Computed values

We ran PW91 on HfSnO₄ (space group #65) and found that its cell volume (12 atoms) is 154.8 Å³.